r2SCAN+rVV10 gives a Mo2N(001) [I4_1/amd]/CdSe(100) [F-43m] junction (remark: this method failed a lab check: work of separation) a work of interfacial separation of 1.93 J/m2.

r2SCAN+rVV10 predicts that a La2O3(01-11) [P-3m1]/Ba4As2O(001) [I4/mmm] junction has a work of interfacial separation of 0.557 J/m2, a shortest nearest-neighbor distance across the interface of 2.66 Å and a potential step due to the interface dipole of -0.0545 eV.